{"formula": "Ca2Mg3Al", "sg": "R-3m", "xc": "DFT-r2SCAN", "interband ε2 (0.5 eV)": 86, "interband ε2 (0.75 eV)": 58, "interband ε2 (1 eV)": 36, "interband ε2 (1.25 eV)": 26, "interband ε2 (1.5 eV)": 15, "interband ε2 (2 eV)": 8.9}